First-principles data

Q: What does r2SCAN give for trigonal Ge₃Nb₄ (P3̄m1)?
A: The total spin moment is 0.00 μB per formula unit.

Task: estimate the r2SCAN result for orthorhombic InPd₁₄Pt (Amm2).
Answer: total spin moment 4.20 μB per formula unit

Task: estimate the r2SCAN+rVV10 result for cubic In₄S₄Sn (Pa3̄).
Answer: total spin moment 0.00 μB per formula unit

Q: What does optPBE-vdW give for D019 WCo3 (P63/mmc) (remark: other calculations of this phase find no net moment)?
A: The total spin moment is 0.88 μB per formula unit.

Q: What does LDA give for FeNiAs (P-62m) (remark: another spin order may be lower)?
A: The total spin moment is 1.31 μB per formula unit.

Q: What does LDA give for Sc4Ru7Ge6 (Im-3m)?
A: The total spin moment is 0.00 μB per formula unit.

Q: What does r2SCAN+rVV10 give for orthorhombic Sb₁₀Sr₁₁ (Immm)?
A: The total spin moment is 0.00 μB per formula unit.

Q: What does r2SCAN give for monoclinic HgMn₅ (C2/m)?
A: The total spin moment is 0.00 μB per formula unit.

Q: What does r2SCAN+rVV10 give for monoclinic At₆CdFr₂Sr (P2₁/c)?
A: The total spin moment is 0.00 μB per formula unit.

Task: estimate the r2SCAN+rVV10 result for Cd2ZnS3 (Cc).
Answer: total spin moment 0.00 μB per formula unit

Task: estimate the r2SCAN result for hexagonal N₆Zr₅ (P6₃/mmc).
Answer: total spin moment 0.00 μB per formula unit

Q: What does r2SCAN give for CuMg3O4 (Pm-3m)?
A: The total spin moment is 0.00 μB per formula unit.

Q: What does r2SCAN+rVV10 give for K4S3Cl2 (Pmc21)?
A: The total spin moment is 0.00 μB per formula unit.

Task: estimate the r2SCAN result for trigonal Ge₂Li₆Zn (P3m1).
Answer: total spin moment 0.00 μB per formula unit

Q: What does PBE give for rhombohedral CsF₆Nb (R3̄m)?
A: The total spin moment is 0.00 μB per formula unit.

Task: estimate the HSE06 result for TlAgO2 (R-3m).
Answer: total spin moment 0.00 μB per formula unit

Q: What does PBEsol give for orthorhombic AuGa₂Mn (Pmma) (remark: another spin order may be lower)?
A: The total spin moment is 2.3 μB per formula unit.

Task: estimate the r2SCAN+rVV10 result for CdIn (P4/mmm).
Answer: total spin moment 0.00 μB per formula unit

Task: estimate the r2SCAN result for CuNi2Cl7 (P-3).
Answer: total spin moment 2.0 μB per formula unit

Q: What does HSE06 give for rhombohedral Cl₆FeK₃Na (R3̄m) (remark: another spin order may be lower)?
A: The total spin moment is 4.00 μB per formula unit.

Task: estimate the r2SCAN result for Zr2OsPt (Amm2).
Answer: total spin moment 0.00 μB per formula unit

Task: estimate the r2SCANh result for NiPt2O6 (C2/c).
Answer: total spin moment 0.00 μB per formula unit

Task: estimate the TM result for tetragonal InPu₂Rh₂ (P4/mbm).
Answer: total spin moment 9.79 μB per formula unit

Q: What does HSE06 give for cubic OV (F4̄3m) (remark: not the ground state)?
A: The total spin moment is 2.54 μB per formula unit.

Q: What does optB86b-vdW give for monoclinic Cl₄O₂WZn (Cm)?
A: The total spin moment is 0.00 μB per formula unit.

Q: What does r2SCAN+rVV10 give for hexagonal Bi₂GaY₆ (P6̄2m)?
A: The total spin moment is 5.98 μB per formula unit.

Task: estimate the r2SCAN result for orthorhombic ClCuH₆NO₆Se₂ (Pnma).
Answer: total spin moment 0.00 μB per formula unit

Task: estimate the r2SCAN+U+rVV10 result for orthorhombic LiMnO₆Si₂ (Cmce).
Answer: total spin moment 0.00 μB per formula unit

Q: What does PBEsol give for monoclinic Cd₃MnS₂Se₂ (C2/m) (remark: another spin order may be lower)?
A: The total spin moment is 4.84 μB per formula unit.

Task: estimate the r2SCAN+rVV10 result for orthorhombic GeSe (Cmcm).
Answer: total spin moment 0.00 μB per formula unit

Q: What does PBE+U give for hexagonal AlCo₄Gd (P6/mmm) (remark: another spin order may be lower)?
A: The total spin moment is 2.9 μB per formula unit.

Task: estimate the PBE+U result for BiMn2SbO6 (R3) (remark: another spin order may be lower).
Answer: total spin moment 8.0 μB per formula unit